First-principles data

| Formula | Symmetry | Theory | Result |
|---|---|---|---|
| dysprosium oxytelluride (Dy$_2$O$_2$Te) | I4/mmm, #139 | r²SCAN | Δa/a$_0$ in percent at a ΔV/V$_0$ of 1% 0.27; axial strain ε$_c$ (%) at a volume strain of 1% 0.46 |
| Mn7SiO16 | Cmmm | r2SCAN+U | energy gain ΔE of the spin-spiral (SS) state vs. the lowest collinear state 1.5 meV per magnetic atom; spin-spiral rotation angle per unit length 242 ° per nm; real-space periodicity of the spiral magnetic order 15 Å; deviation from collinearity of the nearest mutually rotated spins in the spin spiral 69 deg |